| Compound | Symmetry | System | Functional | Remark | Result | experiment |
|---|---|---|---|---|---|---|
| orthorhombic YScSe3 | Pnma | - | r2SCAN | - | CV at 50 K 42.5 J/(mol K); CV at 100 K 85.5 J/(mol K); CV at 200 K 112.0 J/(mol K); CV at 298 K 118.5 J/(mol K); CV at 600 K 123.0 J/(mol K); CV at 1000 K 124.0 J/(mol K) | - |
| orthorhombic Sc6CuZn5 | Cmmm | - | r2SCAN | - | formation energy relative to the convex hull 4 meV per atom; cohesive energy (E_coh) 3.33 eV per atom; total DOS at the Fermi energy 0.74 per eV per atom; Sommerfeld parameter γ from the bare DOS at EF 21.0 mJ/(mol K²); volumetric mass density 5.01 g/cc | - |
| (010) orthorhombic PtNi2 surface | Cmcm | 11.0 Å thick film | PBEsol+DMFT | - | Sommerfeld parameter γ 43.86 mJ/(mol K²) | - |
| orthorhombic CaZn6 | Pnma | - | r2SCAN | - | formation energy relative to the convex hull 22 meV per atom; cohesive energy (E_coh) 1.78 eV per atom; total DOS at the Fermi energy 0.22 per eV per atom; Sommerfeld parameter γ from the bare DOS at EF 3.64 mJ/(mol K²); volumetric mass density 6.28 g/cc | - |
| monoclinic AgCuSe4 | P2/c | - | r2SCAN | - | formation energy relative to the convex hull 24 meV per atom; cohesive energy (E_coh) 2.90 eV per atom; total DOS at the Fermi energy 0.10 per eV per atom; Sommerfeld parameter γ from the bare DOS at EF 1.38 mJ/(mol K²); volumetric mass density 6.01 g/cc | - |
| rhombohedral Sc3ZrPd4 | R-3m | - | r2SCAN | - | formation energy relative to the convex hull 28 meV per atom; cohesive energy (E_coh) 5.10 eV per atom; total DOS at the Fermi energy 0.72 per eV per atom; Sommerfeld parameter γ from the bare DOS at EF 13.60 mJ/(mol K²); volumetric mass density 7.45 g/cc | - |
| orthorhombic BaCuScTe3 | Cmcm | - | r2SCAN, harmonic | - | edge wavenumber ratio ν_high/ν_low for the first gap in the r2SCAN lattice vibration spectrum (1 in the absence of a gap) 1; zero-point energy (ZPE) calculated with r2SCAN 20.1 meV per atom; S_vib(298 K, r2SCAN) 265.2 J/(mol K) | - |
| Ce3Pa2PuP6 | C2/m | - | r2SCAN | - | formation energy relative to the convex hull 13 meV per atom; cohesive energy (E_coh) 5.64 eV per atom; total DOS at the Fermi energy 0.86 per eV per atom; Sommerfeld parameter γ from the bare DOS at EF 24.4 mJ/(mol K²); volumetric mass density 7.53 g/cc | - |
| AgRu2(P2O7)2 | P-1 | - | r2SCAN | - | phonon entropy Sph(50 K) 40 J/(mol K); phonon entropy Sph(100 K) 105 J/(mol K); phonon entropy Sph(200 K) 239 J/(mol K); phonon entropy Sph(298 K) 359 J/(mol K); phonon entropy Sph(600 K) 638 J/(mol K); phonon entropy Sph(1000 K) 882 J/(mol K) | - |
| rhombohedral NpHTeI | R3m | - | r2SCAN+rVV10 | - | formation energy relative to the convex hull 134 meV per atom; cohesive energy (E_coh) 3.74 eV per atom; total DOS at the Fermi energy 0.43 per eV per atom; Sommerfeld parameter γ from the bare DOS at EF 4.08 mJ/(mol K²); volumetric mass density 7.77 g/cc; formation energy E_f calculated with spin–orbit coupling (SOC) -0.922 eV per atom | - |
| tetragonal Ca2ScPd2 | P4/mbm | - | r2SCAN | - | formation energy relative to the convex hull 102 meV per atom; cohesive energy (E_coh) 3.87 eV per atom; total DOS at the Fermi energy 0.64 per eV per atom; Sommerfeld parameter γ from the bare DOS at EF 7.50 mJ/(mol K²); volumetric mass density 4.83 g/cc | - |
| rhombohedral PtNi | R-3m | - | PBEsol+DMFT | - | Sommerfeld parameter γ 24.30 mJ/(mol K²) | Pt0.5Ni0.5 (alloy, disordered fcc, Fm-3m): Sommerfeld coefficient 12.81 mJ/(mol K²) (polycrystal, disordered, low-temperature specific heat) |
| WCr3Ni12 | P4/mmm | - | r2SCAN | - | formation energy relative to the convex hull 36 meV per atom; cohesive energy (E_coh) 4.62 eV per atom; total DOS at the Fermi energy 0.82 per eV per atom; Sommerfeld parameter γ from the bare DOS at EF 31.0 mJ/(mol K²); volumetric mass density 9.66 g/cc; formation energy E_f calculated with spin–orbit coupling (SOC) 0.017 eV per atom | - |
| amorphous Ge27Sb18Te55 | - | - | r2SCAN+rVV10 | a learned potential made the glass | phonon entropy at 300 K 5.76 k_B per atom; zero-point energy 19.0 meV per atom | - |
| CaRh6Sn3Si | P-6m2 | - | r2SCAN | - | formation energy relative to the convex hull 0.0 meV per atom; cohesive energy (E_coh) 5.12 eV per atom; total DOS at the Fermi energy 0.52 per eV per atom; Sommerfeld parameter γ from the bare DOS at EF 13.4 mJ/(mol K²); volumetric mass density 9.18 g/cc; formation energy E_f calculated with spin–orbit coupling (SOC) -0.648 eV per atom | - |
| cubic Ca2NF (calcium nitride fluoride) | Fd-3m | - | r2SCAN | - | phonon entropy Sph(50 K) 4.0 J/(mol K); phonon entropy Sph(100 K) 22.0 J/(mol K); phonon entropy Sph(200 K) 63.2 J/(mol K); phonon entropy Sph(298 K) 95.2 J/(mol K); phonon entropy Sph(600 K) 159.6 J/(mol K); phonon entropy Sph(1000 K) 209.6 J/(mol K) | - |
| monoclinic PdAg2 | C2/m | - | r2SCAN, harmonic, at constant volume | - | r2SCAN harmonic phonon heat capacity at 298 K 72.6 J/(mol K) | - |
| cubic Ru2ZrSi | Fm-3m | - | r2SCAN | - | CV at 50 K 14.0 J/(mol K); CV at 100 K 49.6 J/(mol K); CV at 200 K 81.6 J/(mol K); CV at 298 K 90.8 J/(mol K); CV at 600 K 97.6 J/(mol K); CV at 1000 K 98.8 J/(mol K) | - |
| monoclinic SrIn3Bi2 | C2/m | - | r2SCAN+rVV10 | - | formation energy relative to the convex hull 63 meV per atom; cohesive energy (E_coh) 2.83 eV per atom; total DOS at the Fermi energy 0.29 per eV per atom; Sommerfeld parameter γ from the bare DOS at EF 4.08 mJ/(mol K²); volumetric mass density 7.45 g/cc; formation energy E_f calculated with spin–orbit coupling (SOC) -0.327 eV per atom | - |
| monoclinic NiPtP4 | P2_1/c | element: Pt | HSE06, harmonic, at constant volume | - | lattice heat capacity at 298 K from HSE06 harmonic phonons 121.8 J/(mol K) | - |
| Mg2Cu4Al3 | Cmce | - | r2SCAN | - | formation energy relative to the convex hull 70 meV per atom; cohesive energy (E_coh) 3.48 eV per atom; total DOS at the Fermi energy 0.35 per eV per atom; Sommerfeld parameter γ from the bare DOS at EF 7.38 mJ/(mol K²); volumetric mass density 4.71 g/cc | - |
| Ti8Co7Ir | I4/mmm | at 16 GPa | PBEsol+DMFT | - | Sommerfeld parameter γ 72.42 mJ/(mol K²) | - |
| a-B20Co60Fe20 | - | - | r2SCAN | a learned potential made the glass | phonon entropy at 300 K 3.01 k_B per atom; zero-point energy 48.2 meV per atom | - |
| orthorhombic La2IrCuGe4 | Amm2 | - | r2SCAN | - | formation energy relative to the convex hull 1 meV per atom; cohesive energy (E_coh) 5.09 eV per atom; total DOS at the Fermi energy 0.33 per eV per atom; Sommerfeld parameter γ from the bare DOS at EF 6.24 mJ/(mol K²); volumetric mass density 8.33 g/cc; formation energy E_f calculated with spin–orbit coupling (SOC) -0.787 eV per atom | - |
| monoclinic Ca3Cu4Al2 | C2/m | - | r2SCAN | - | formation energy relative to the convex hull 0.0 meV per atom; cohesive energy (E_coh) 3.48 eV per atom; total DOS at the Fermi energy 0.48 per eV per atom; Sommerfeld parameter γ from the bare DOS at EF 10.17 mJ/(mol K²); volumetric mass density 3.91 g/cc | - |
| Ti2Pd2InSb | I-42d | - | r2SCAN | - | CV at 50 K 39.0 J/(mol K); CV at 100 K 94.2 J/(mol K); CV at 200 K 131.4 J/(mol K); CV at 298 K 141.0 J/(mol K); CV at 600 K 147.6 J/(mol K); CV at 1000 K 148.8 J/(mol K) | - |
| Rh6PdPt | P4/mmm | - | r2SCAN | - | formation energy relative to the convex hull 54 meV per atom; cohesive energy (E_coh) 5.26 eV per atom; total DOS at the Fermi energy 1.61 per eV per atom; Sommerfeld parameter γ from the bare DOS at EF 30.40 mJ/(mol K²); volumetric mass density 13.57 g/cc; formation energy E_f calculated with spin–orbit coupling (SOC) 0.036 eV per atom | - |
| Ti5Co6Zn | Immm | - | PBEsol+DMFT | - | Sommerfeld parameter γ 54.77 mJ/(mol K²) | - |
| rhombohedral Zr3VSe8 | R-3m | freestanding sheet, 1 monolayer | PBEsol+DMFT | - | Sommerfeld parameter γ 38.11 mJ/(mol K²) | - |
| RuIrB2 | P-6m2 | - | r2SCAN | - | formation energy relative to the convex hull 21 meV per atom; cohesive energy (E_coh) 6.75 eV per atom; total DOS at the Fermi energy 0.30 per eV per atom; Sommerfeld parameter γ from the bare DOS at EF 2.88 mJ/(mol K²); volumetric mass density 12.62 g/cc; formation energy E_f calculated with spin–orbit coupling (SOC) -0.292 eV per atom | - |
| tetragonal HfTaNb2 | P4/mmm | - | r2SCAN | - | formation energy relative to the convex hull 68 meV per atom; cohesive energy (E_coh) 6.73 eV per atom; total DOS at the Fermi energy 1.48 per eV per atom; Sommerfeld parameter γ from the bare DOS at EF 13.92 mJ/(mol K²); volumetric mass density 11.88 g/cc; formation energy E_f calculated with spin–orbit coupling (SOC) 0.061 eV per atom | - |
| InAl4N5 | Cmc21 | - | r2SCAN+rVV10, harmonic, at constant volume | - | r2SCAN harmonic phonon heat capacity at 298 K 158 J/(mol K) | - |